Computed values

Calculations on Ba3NTe (Pm-3m, cubic) with r2SCAN meta-GGA yield a formation energy of -1.1 eV/atom.